First-principles data

When the (0001) surface of PbSnP4N8 (space group R3m) is calculated with r2SCAN+rVV10 (remark: may be polar), the surface energy is 1.63 J/m2. We ran r²SCAN on the SrTa2Sb2O9(105) surface (space group I4/mmm) and found that its surface energy is 0.54 J/m2. We ran MEAM (force field) on the (10-10) surface plane of Mn-Ni compound MnNi5 (space group P-62m) (11.1 Å film) and found that its surface energy is 1.87 J/m2. When the (211) surface of PbPtTe (space group P213) is calculated with r²SCAN, the surface energy is 0.66 J/m2. We ran r²SCAN on the SbP2O6(100) surface (space group Cmcm) (terminated by half a plane of Sb over 2 O) and found that its surface energy is 0.45 J/m2. We ran r²SCAN on the (211) surface of MgCd4O5 (space group I-4) and found that its surface energy is 1.25 J/m2. When the SrMo2O2(P2O7)2(001) surface (space group P21/c) is calculated with r²SCAN, the surface energy is 0.82 J/m2. When the AgNi(CO3)2(11-1) surface (space group C2/c) (terminated by O over O and Ag) is calculated with r2SCAN+U, the surface energy is 0.47 J/m2. We ran r²SCAN on the (110) surface of NaCaBiO4 (space group Imma) (another cut) (remark: may be polar) and found that its surface energy is 0.76 J/m2. When the α-MoO3(100) surface (space group Pnma) (terminated by O over Mo) is calculated with r2SCAN+rVV10, the surface energy is 0.21 J/m2. We ran r²SCAN on the (130) surface plane of scandium platinum silicide (ScPt2Si) (space group Cmcm) and found that its surface energy is 1.59 J/m2. We ran r2SCAN+rVV10 on the (010) surface of C10H8CdCl2N2 (space group Pban) (ending in 2 H over 2 H and Cl) and found that its surface energy is 0.16 J/m2. When the RaBiO2Cl(010) surface (space group Cmcm) is calculated with r2SCAN+rVV10 (remark: may be polar), the surface energy is 1.22 J/m2. When the Ge3SeS2(10-2) surface (space group P21/m) (terminated by Ge over GeS) is calculated with r2SCAN+rVV10, the surface energy is 0.27 J/m2. When the (100) surface of rock-salt YP (space group Fm-3m) is calculated with r²SCAN, the surface energy is 0.81 J/m2. When the C9H4MnN2O4(10-3) surface (space group P21/c) (terminated by O (out of C3ONH) over H (out of COH2), C (out of MnC2ON), CH (out of C2OH), CO (out of C2OH), MnCON (out of MnC2ON), COH (out of COH2), C3ONH, 2 C, C3NH (out of C3ONH) and COH2) is calculated with r2SCAN+rVV10, the surface energy is 0.35 J/m2. When the (100) surface plane of manganese gallium oxide (Mn3Ga2O8) (space group C2/m) is calculated with r2SCAN+U+rVV10, the surface energy is 1.10 J/m2. When the (110) surface plane of Sr-Ca-Au-Al compound SrCaAuAl (space group Amm2) (10.9 Å film) is calculated with HSE (remark: doubtful: it includes the strain energy of another functional's geometry), the surface energy is 0.62 J/m2. When the (001) surface plane of zirconium oxide (Zr6O11) (space group Pmm2) is calculated with r²SCAN (remark: may be polar), the surface energy is 1.54 J/m2. When the Cu2SeS(0001) surface (space group P-3m1) is calculated with r²SCAN, the surface energy is 0.04 J/m2. When the Sb2O(SO4)2(001) surface (space group C2) is calculated with GGA-PBEsol, the surface energy is 0.14 J/m2. We ran vdW-DF-C09 on the (010) surface plane of Sr-Ag-In-Ga compound SrAg2InGa (space group Imm2) (4.5 Å film) (remark: doubtful: it includes the strain energy of another functional's geometry) and found that its surface energy is 1.03 J/m2. We ran r²SCAN on the beta-Ta2N(0001) surface and found that its surface energy is 2.82 J/m2. We ran r2SCAN+rVV10 on the (310) surface plane of indium selenide (InSe) (space group I4/m) and found that its surface energy is 0.55 J/m2.